triclinic cesium potassium iron bromide (CsKFeBr4) (space group P-1, No. 2) by r2SCAN+U+rVV10 => largest spin moment within a sphere 3.52 μB
hexagonal silver nickel oxide (Ag3Ni2O4) (space group P6_3/mmc, No. 194) by r2SCAN+U => largest spin moment within a sphere 1.33 μB, best other order less best altermagnet -15 meV per magnetic atom
BaTi2P2O (space group P4/mmm) by r2SCAN => largest spin moment within a sphere 0.39 μB
monoclinic cesium neptunium oxide (Cs5NpO5) (space group C2/m, No. 12) by r2SCAN+U => largest spin moment within a sphere 1.04 μB
Ag2HgF5 (space group C2/c) by r2SCAN => largest spin moment within a sphere 0.29 μB
monoclinic MoSCl3 (space group C2/c, No. 15) by r2SCAN+U+rVV10 => largest spin moment within a sphere 1.39 μB, best other order less best altermagnet -1.5 meV per magnetic atom
MgMnFe2C (space group P4/mmm) by r2SCAN => largest spin moment within a sphere 3.02 μB
tetragonal Mn-Ni-Zn compound MnNi4Zn5 (space group P4/mmm, No. 123) by r2SCAN => largest spin moment within a sphere 3.78 μB
tetragonal Cr-Fe-Pd compound CrFePd6 (space group P4/mmm, No. 123) by r2SCAN => largest spin moment within a sphere 3.58 μB
cubic V-Co-Ru-Al compound VCoRuAl (space group F-43m, No. 216) by r2SCAN => largest spin moment within a sphere 1.34 μB
orthorhombic europium platinum antimonide (EuPtSb) (space group Pnma, No. 62) by r2SCAN => largest spin moment within a sphere 6.75 μB, best other order less best altermagnet -3.7 meV per magnetic atom
cubic Hf-Co-Pt-In compound HfCoPtIn (space group F-43m, No. 216) by r2SCAN => largest spin moment within a sphere 1.74 μB